Computed values

Calculations on tetragonal I6 K2 Os1 (No. 139) with r2SCAN+rVV10 yield an E$_{f}$ of -0.7 eV per atom.